DFT results

DFT-LDA run on Y31NbAg32 [Im-3m] finished: unit cell volume (Z = 2) = 2812 Å³
r2SCAN+rVV10 run on La4Pd2ThTe8 [C2, no. 5] finished: unit cell volume = 928.2 Å³, number of atoms in the cell = 30
r2SCAN+U run on Ba2Ag2VF12 [P-1] finished: unit cell volume = 252.8 Å³, number of formula units Z = 1
HSE06 hybrid DFT run on RbSiH3 [P21/m, no. 11] finished: unit cell volume = 187.9 Å³, number of formula units Z = 2
MACE-MPA-0 (machine-learned potential) run on SrCd2As2 [P-3m1, no. 164] finished: unit cell volume (5 atoms) = 132.3 Å³, volume per atom = 26.47 Å³
PET-OMat-S+D3(BJ) (machine-learned potential) run on Ba2ZrTiO6 [Fm-3m] finished: unit cell volume = 553.6 Å³, number of formula units Z = 4, volume per atom = 13.84 Å³
r2SCAN meta-GGA run on NaLiH2Se2 [P1, no. 1] finished: unit cell volume = 126.2 Å³, number of formula units Z = 1
DFT (PBEsol) run on wurtzite ZnSe [P63mc, no. 186] finished: unit cell volume = 89.84 Å³, number of formula units Z = 2
r2SCAN meta-GGA run on TaRhPtZn [I-4m2, no. 119] finished: unit cell volume (8 atoms) = 118.7 Å³
r2SCAN+rVV10 run on Y6GaS5 [C2/m] finished: unit cell volume = 522.5 Å³, number of atoms in the cell = 24
DFT (PBE) run on C15 NbCo2 [Fd-3m] finished: unit cell volume = 304.8 Å³, number of formula units Z = 8, volume per atom = 12.70 Å³
vdW-DF-cx run on NaCl-type CuI finished: unit cell volume (8 atoms) = 179.0 Å³